First-principles data

formula, symmetry, method, result
W2Mo4RuIr, Pmmm, PET-OMAD-S (machine-learned potential), volume of the unit cell 120.9 Å³; number of formula units Z 1
Sn₃Pb₂O₈, C2/m, revTPSS, unit cell volume 403.1 Å³; number of atoms in the cell 26; volume per atom 15.50 Å³
Sc₂Ge, P4/nmm, r2SCAN+rVV10, conventional cell volume (6 atoms) 122.6 Å³; volume per atom 20.44 Å³
orthorhombic CrPbO₄, -, SevenNet-0 (machine-learned potential), unit cell volume 390.0 Å³; number of atoms in the cell 24
Ru, Fm3̄m, DFT (LDA), volume of the conventional unit cell 52.72 Å³; number of atoms in the cell 4
NaAgBaMnV2O8, P3m1, DFT (PBEsol), unit cell volume (Z = 1) 189.7 Å³; volume per atom 13.55 Å³
VNi3GeSi3, Pm, DFT (LDA), unit cell volume (Z = 1) 97.83 Å³
CaCu5-type Co₅Y, -, PET-OMat-S (machine-learned potential), unit-cell volume (6 atoms) 82.23 Å³
RuTa, P2/m, DFT (r2SCAN), unit-cell volume 188.8 Å³; number of formula units Z 6
SiSe, Cmc2₁, r2SCAN+D3(BJ), unit-cell volume 194.7 Å³; number of formula units Z 4
Ta2MnCuPt12, I4/mmm, SevenNet-0 (machine-learned potential), unit cell volume (Z = 2) 497.5 Å³; volume per atom 15.55 Å³
Ga₆AsP₅, C222, DFT (PBEsol), volume of the unit cell (24 atoms) 491.5 Å³; volume per atom 20.48 Å³
Ru₃WO₈, Immm, DFT (r2SCAN), cell volume 257.5 Å³; number of atoms in the cell 24
MgSiN₂, R3m, DFT (r2SCAN), cell volume (hexagonal axes) 129.6 Å³; number of atoms in the cell 12
SnCdMgSe₄, Pnma, DFT (r2SCAN), unit cell volume 739.2 Å³; number of atoms in the cell 28
Ag3NbSe4, P-42m, PET-OMAD-S (machine-learned potential), unit cell volume 197.9 Å³; number of formula units Z 1